DFT results

wurtzite BeTe, V_Te by hybrid DFT (HSE06) (remark: further charges may be stable) → (+1/+2) CTL above the VBM 1.21 eV, (+1/+2) CTL below the CBM 1.71 eV, (0/+1) CTL above the VBM 1.32 eV, (0/+1) CTL below the CBM 1.60 eV, (-2/0) CTL above the VBM 1.99 eV, (-2/0) CTL below the CBM 0.93 eV
La₆CP₂S₃ (C2/m, #12) by r2SCAN+rVV10 → average net Bader charge per La atom 1.67 e, average net Bader charge per C atom -2.08 e, average net Bader charge per P atom -1.79 e, average net Bader charge per S atom -1.45 e